DFT results

chromatite (CaCrO4), Y_Ca by r²SCAN with HSE06 band edges (remark: further charges may be stable; Its formation energy is below zero at every Fermi level, so either the crystal takes up this defect in bulk, or a competing phase that would limit it isn't listed) => zero-phonon line for hole capture in charge state 0 2.57 eV, lattice reorganization energy λ (h⁺ capture, initial q = 0) 0.79 eV, average phonon energy ⟨ħω⟩ for hole trapping at a defect of charge 0 81 meV, Huang–Rhys factor S (lower bound, hole capture, q = 0) 9.7, ΔEb (classical, nonradiative hole capture, q = 0) 0.99 eV, luminescence band maximum for radiative capture of a hole by the defect with charge 0 1.77 eV